{"formula": "CeSCl", "sg": "Pbca", "xc": "r2SCAN+rVV10", "total spin moment [μB/formula unit]": 1.00}
{"formula": "NiPt6Fe", "sg": "P4/mmm, No. 123", "xc": "SCAN+rVV10", "net moment per formula unit [μB]": 5.72}
{"formula": "CrCoLa2O6", "sg": "R-3, No. 148", "xc": "r2SCAN+U", "net moment [μB/formula unit]": 3.0}
{"formula": "Ta12O33As", "sg": "C2, No. 5", "xc": "DFT (r2SCAN)", "magnetic moment per formula unit [μB]": 0.96}